Computed values

When (HfO₂)₀.₆₃₆(Ta₂O₅)₀.₁₅₆(SiO₂)₀.₂₀₈ glass is calculated with r2SCAN+rVV10 (remark: a learned potential made the glass; this method failed its lab check; its conductivities tend to be low), the diffuson thermal conductivity (Allen-Feldman) at 300 K is 0.673 W m⁻¹ K⁻¹ and the α(300 K) is 0.295 mm²/s.
When (Al₂O₃)₀.₄₈₆(La₂O₃)₀.₃₄₉(ZrO₂)₀.₁₆₅ glass is calculated with r2SCAN+rVV10 (remark: a learned potential made the glass; this method failed its lab check; its conductivities tend to be low), the diffuson thermal conductivity (Allen-Feldman) at 300 K is 0.834 W m⁻¹ K⁻¹ and the α(300 K) is 0.375 mm²/s.
We ran r2SCAN+rVV10 on Ge₃₀Te₃₆Se₃₄ glass (remark: a learned potential made the glass; this method failed its lab check; its conductivities tend to be low) and found that its diffuson thermal conductivity (Allen-Feldman) at 300 K is 0.131 W m⁻¹ K⁻¹ and its α(300 K) is 0.107 mm²/s.
We ran r2SCAN+rVV10 on (HfO₂)₀.₈₅(TiO₂)₀.₁₅ glass (remark: a learned potential made the glass; this method failed its lab check; its conductivities tend to be low) and found that its diffuson thermal conductivity (Allen-Feldman) at 300 K is 0.874 W m⁻¹ K⁻¹ and its α(300 K) is 0.337 mm²/s.
We ran r2SCAN+rVV10 on Ge₂₇As₃₆Te₃₇ glass (remark: a learned potential made the glass; this method failed its lab check; its conductivities tend to be low) and found that its diffuson thermal conductivity (Allen-Feldman) at 300 K is 0.149 W m⁻¹ K⁻¹ and its α(300 K) is 0.112 mm²/s.
When Si₃₈C₆₂ glass (at.%, 2.567 g/cc) is calculated with r2SCAN+rVV10 (remark: a learned potential made the glass; this method failed its lab check; its conductivities tend to be low), the diffuson thermal conductivity (Allen-Feldman) at 300 K is 1.16 W m⁻¹ K⁻¹ and the α(300 K) is 0.592 mm²/s.
When (HfO₂)₀.₆₄₄(La₂O₃)₀.₁₃(SrO)₀.₁₂₄(SiO₂)₀.₁₀₂ glass is calculated with r2SCAN+rVV10 (remark: a learned potential made the glass; this method failed its lab check; its conductivities tend to be low), the diffuson thermal conductivity (Allen-Feldman) at 300 K is 0.709 W m⁻¹ K⁻¹ and the α(300 K) is 0.310 mm²/s.
When Ge₁₃Te₃₂Se₅₅ glass is calculated with r2SCAN+rVV10 (remark: a learned potential made the glass; this method failed its lab check; its conductivities tend to be low), the diffuson thermal conductivity (Allen-Feldman) at 300 K is 0.131 W m⁻¹ K⁻¹ and the α(300 K) is 0.107 mm²/s.
When (ZrO₂)₀.₆(WO₃)₀.₄ glass is calculated with r2SCAN+rVV10 (remark: a learned potential made the glass; this method failed its lab check; its conductivities tend to be low), the diffuson thermal conductivity (Allen-Feldman) at 300 K is 0.728 W m⁻¹ K⁻¹ and the α(300 K) is 0.329 mm²/s.
We ran r2SCAN+rVV10 on As₄₅Te₅₅ glass (remark: a learned potential made the glass; this method failed its lab check; its conductivities tend to be low) and found that its diffuson thermal conductivity (Allen-Feldman) at 300 K is 0.142 W m⁻¹ K⁻¹ and its α(300 K) is 0.113 mm²/s.
When (Nb₂O₅)₀.₂₆₂(ZrO₂)₀.₄₆₂(Y₂O₃)₀.₁₅₄(Sc₂O₃)₀.₁₂₃ glass is calculated with r2SCAN+rVV10 (remark: a learned potential made the glass; this method failed its lab check; its conductivities tend to be low), the diffuson thermal conductivity (Allen-Feldman) at 300 K is 0.964 W m⁻¹ K⁻¹ and the α(300 K) is 0.395 mm²/s.
We ran r2SCAN+rVV10 on (Ta₂O₅)₀.₄₀₈(PbO)₀.₅₉₂ glass (remark: a learned potential made the glass; this method failed its lab check; its conductivities tend to be low) and found that its diffuson thermal conductivity (Allen-Feldman) at 300 K is 0.491 W m⁻¹ K⁻¹ and its α(300 K) is 0.239 mm²/s.